Simulation summary

At the r²SCAN+U level, magnesium nickel cobalt oxide (Mg₆NiCoO₈) (space group #123) shows a Ni-site Vzz of -1.15 ×10²¹ V/m², an EFG asymmetry parameter η at the Ni site of 0.27, a Ni quadrupolar coupling constant CQ (absolute value) of 4.52 MHz, a highest Ni NQR frequency of 2.29 MHz, a Co-site Vzz of 10.7 ×10²¹ V/m² and an EFG asymmetry parameter η at the Co site of 0.40. At the r2SCAN level, TiNb2Zn (space group P4/mmm) shows a Ti-site Vzz of -3.16 ×10²¹ V/m², an EFG asymmetry parameter η at the Ti site of 0.00, a Ti quadrupolar coupling constant CQ (absolute value) of 18.9 MHz, a highest Ti NQR frequency of 4.04 MHz, a Nb-site Vzz of 2.53 ×10²¹ V/m² and an EFG asymmetry parameter η at the Nb site of 0.88. At the r²SCAN+rVV10 level, Ag5Sn2Se7 (space group C2) shows a Sn-site Vzz of 8.74 ×10²¹ V/m² and an EFG asymmetry parameter η at the Sn site of 0.13. According to r2SCAN, Y2Pd3CuGe4 (space group P-4m2) has an Y-site Vzz of 3.64 ×10²¹ V/m², an EFG asymmetry parameter η at the Y site of 0.12 and a Cu-site Vzz of -0.02 ×10²¹ V/m². At the r²SCAN+U level, Cs2KVF6 (space group R-3m) shows a Cs-site Vzz of 0.63 ×10²¹ V/m², an EFG asymmetry parameter η at the Cs site of 0.00, a Cs quadrupolar coupling constant CQ (absolute value) of 0.052 MHz, a highest Cs NQR frequency of 0.011 MHz, a K-site Vzz of -0.056 ×10²¹ V/m² and an EFG asymmetry parameter η at the K site of 0.00. According to r2SCAN, La4RhGe3 (space group Pmm2) has a Rh-site Vzz of -13.1 ×10²¹ V/m² and an EFG asymmetry parameter η at the Rh site of 0.61. At the r2SCAN level, potassium yttrium actinium oxide (K₃YAc₂O₆) (space group #12) shows an Y-site Vzz of 5.67 ×10²¹ V/m², an EFG asymmetry parameter η at the Y site of 0.06, an Ac-site Vzz of 47.0 ×10²¹ V/m² and an EFG asymmetry parameter η at the Ac site of 0.04. According to r2SCAN, the Ta-W-Ga compound Ta₆W₅Ga (space group #71) has a Ga-site Vzz of 0.87 ×10²¹ V/m², an EFG asymmetry parameter η at the Ga site of 0.81, a Ga quadrupolar coupling constant CQ (absolute value) of 3.60 MHz and a highest Ga NQR frequency of 1.99 MHz. According to r2SCAN, NaSi₃As₃ (space group #55) has a Na-site Vzz of 0.40 ×10²¹ V/m², an EFG asymmetry parameter η at the Na site of 0.59, a Na quadrupolar coupling constant CQ (absolute value) of 1.00 MHz and a highest Na NQR frequency of 0.529 MHz. At the r²SCAN+U level, Ba2LaMoO6 (space group C2/m) shows a Ba-site Vzz of -8.00 ×10²¹ V/m², an EFG asymmetry parameter η at the Ba site of 0.64, a Ba quadrupolar coupling constant CQ (absolute value) of 45.7 MHz, a highest Ba NQR frequency of 24.4 MHz, a La-site Vzz of 5.83 ×10²¹ V/m² and an EFG asymmetry parameter η at the La site of 0.01. At the r²SCAN+rVV10 level, Rb₂Cu₂SeS (space group #38) shows a S-site Vzz of -5.04 ×10²¹ V/m², an EFG asymmetry parameter η at the S site of 0.58, a S quadrupolar coupling constant CQ (absolute value) of 8.46 MHz and a highest S NQR frequency of 4.46 MHz. At the r2SCAN level, the Pd-Cu-Au compound Pd₃Cu₂Au₃ (space group #71) shows a Cu-site Vzz of -0.94 ×10²¹ V/m², an EFG asymmetry parameter η at the Cu site of 0.06, a Cu quadrupolar coupling constant CQ (absolute value) of 4.98 MHz and a highest Cu NQR frequency of 2.49 MHz.